Computed values

| Compound | Space group | Functional | AFQMC correction to the cohesive energy [eV atom⁻¹] |
|---|---|---|---|
| CuIn3P2S2 | P-4m2 | AFQMC on cohesion (against r²SCAN) | 0.08 |